Computed values

Task: estimate the r²SCAN+rVV10 result for a (010)-oriented surface of Cs₂Cd₃Te₄ (cesium cadmium telluride) [Ibam].
Answer: surface energy 0.3 J/m2

Q: What does r²SCAN+rVV10 give for C₁₃H₁₃Cl₂CuN₃OS [P-1]?
A: The electron mass (at 16° from b) is 25 m_e.